## Y3Au2Si4 in No. 12
r2SCAN meta-GGA results
single-crystal elastic constant C44: 67.6 GPa
single-crystal elastic constant C55: 67.4 GPa
single-crystal elastic constant C66: 63.7 GPa
single-crystal elastic constant C15: -23.3 GPa
single-crystal elastic constant C25: -19.8 GPa
single-crystal elastic constant C35: -27.6 GPa

## C5H3NOS in No. 14
r2SCAN+rVV10 results
single-crystal elastic constant C46: -0.1 GPa

## Zr2ZnP in No. 11
r2SCAN meta-GGA results
single-crystal elastic constant C44: 138 GPa
single-crystal elastic constant C55: 83.1 GPa
single-crystal elastic constant C66: 80.1 GPa
single-crystal elastic constant C15: -22.8 GPa
single-crystal elastic constant C25: 14.4 GPa
single-crystal elastic constant C35: -2.2 GPa

## ScRuB4 in No. 65
r2SCAN meta-GGA results
single-crystal elastic constant C44: 178 GPa
single-crystal elastic constant C55: 161 GPa
single-crystal elastic constant C66: 187 GPa